Simulation summary

According to hybrid DFT (HSE06), Ti4SnS8 (R-3m) has a calculated gap of one spin of 0.68 eV. According to hybrid DFT (HSE06), Nb2(PO4)3 (Pbcn) has a calculated gap of one spin of 5.21 eV. At the hybrid DFT (HSE06) level, CsPd2F6 (Fd-3m) shows a calculated gap of one spin of 3.58 eV. According to hybrid DFT (HSE06), Sr2FePdO6 (R-3) has a calculated gap of one spin of 2.19 eV.